[r2SCAN with HSE06 band edges] film of V₃Pt on AlAs(001) (remark: this method failed its lab check): n-type Schottky barrier = 0.99 eV, p-type Schottky barrier = 1.00 eV
[r2SCAN+rVV10 with HSE06 band edges] ML MoTe₂ contacted by Cu₃Au(111) (remark: this method failed a lab check: a barrier's change between two contacts, against spectra): n-type Schottky barrier = 0.542 eV, p-type Schottky barrier = 0.834 eV